Simulation summary

Compound & Symmetry & Functional & Remark & Total spin moment per formula unit [μB] \\
\hline
BaCa2FeO5 & Immm & DFT-HSE06 & another spin order may be lower & 4.00 \\
FeGeAs & Pmn21 & DFT-r2SCAN & - & 0.00 \\
Al1 Cl1 S1 & Iba2, orthorhombic & r2SCAN+rVV10 & - & 0.00 \\
In1 La1 O1 & P4/nmm, tetragonal & DFT-HSE06 & - & 0.00 \\
U$_3$O$_8$ (triuranium octaoxide) & P-31m, trigonal & PBEsol+U+SOC & another spin order may be lower & 1.08 \\
Cr2 Ir1 Mn1 O8 & Cmmm, orthorhombic & r2SCAN+U & - & 6.01 \\
Al1 Be1 O6 Si1 V1 & Pna2$_1$, orthorhombic & r2SCAN+U & - & 0.00 \\
Mo1 O6 Sn1 Sr2 & P2$_1$/c, monoclinic & DFT-r2SCAN & - & 2.0 \\
Ca1 Fe3 O5 & Cmcm, orthorhombic & r2SCAN+U & - & 0.00 \\
MgZnAsBr & P-3m1 & DFT-r2SCAN & - & 0.00 \\
O4 Sn2 Zr1 & I4/mmm, tetragonal & DFT-r2SCAN & - & 0.00 \\
Cu1 In1 O5 V1 & P2$_1$/c, monoclinic & DFT-r2SCAN & - & 0.00 \\
Mn3BeSi4 & P4/mmm & DFT-PBEsol & - & 0.00 \\
Au10 C12 P1 S1 Zr24 & P2$_1$/m, monoclinic & DFT-r2SCAN & the magnetic order is undecided & 1.16 \\
Br1 Eu2 H3 & P-3m1, trigonal & WC & - & 14.00 \\
NaGeAs & P63mc & DFT-r2SCAN & - & 0.00 \\
Ga1 Ru1 Ti1 V1 & F-43m, cubic & DFT-r2SCAN & - & 2.38 \\
TiVAs2 & P-3m1 & DFT-r2SCAN & - & 0.00 \\
Hg1 Pb11 Sn4 Te16 & Cm, monoclinic & HSEsol & - & 0.00 \\
Al7 Pd17 Ta1 Zn7 & F-43m, cubic & DFT-r2SCAN & - & 0.00 \\
MnCoSb & Pnma & DFT-r2SCAN & - & 5.00 \\
Cr1 Ir2 Zn2 & I4/mmm, tetragonal & DFT-r2SCAN & - & 0.00 \\
La2 O1 Sn1 & P4/nmm, tetragonal & DFT-r2SCAN & - & 0.00 \\
double perovskite Ba2MnWO6 & Fm-3m & DFT-HSE06 & not the ground state & 5.0 \\